Calculated properties

non-crystalline Se79As21 | r2SCAN+D3 (remark: a learned potential made the glass) | formation energy per atom (ΔEf): 0.031 eV/atom
non-crystalline Sc2O3-doped SiO2 (6.4 mol% Sc2O3) | r²SCAN (remark: a learned potential made the glass) | formation energy per atom (ΔEf): -2.994 eV/atom
non-crystalline SiO2-Y2O3 (27.4 mol% Y2O3, balance SiO2) | r²SCAN (remark: a learned potential made the glass) | formation energy per atom (ΔEf): -3.294 eV/atom